First-principles data

With DFT-r2SCAN, we obtain for Pd7SbP2 (space group I4/mmm, tetragonal) a lightness (L*) of 76, a colour parameter a* of -1, a yellowness (b*) of 9 and a C*_ab of 9. With DFT-r2SCAN, we obtain for NiPd2Cu intermetallic (space group Fm-3m, cubic) a lightness (L*) of 86, a colour parameter a* of 0.00, a yellowness (b*) of 4 and a C*_ab of 4.